First-principles data

- Ni2RhFe (space group P4/mmm): PBEsol heat of formation -0.04 eV per atom
- MoSc6O12 (space group R-3), Sc monovacancy: HSE06 E(2+/3+) - E_VBM 0.97 eV, E_CBM - E(2+/3+) 2.83 eV, E(+/2+) - E_VBM 1.41 eV, E_CBM - E(+/2+) 2.39 eV, E(0/+) - E_VBM 1.66 eV, E_CBM - E(0/+) 2.14 eV
- CuTlRbI3 (space group Cmcm): r2SCAN+rVV10 volume 38.2 Å3/atom
- PdLaP (space group F-43m): HSE06 average electron effective mass 0.45 m_0